{"formula": "Cu4 Ga1 Sc1", "sg": "Cmmm", "case": "in the unit cell of YCu₄Ga", "xc": "r2SCAN meta-GGA", "electron-phonon coupling constant λ": 0.520, "electron mean free path λ (300 K) [nm]": 5.759}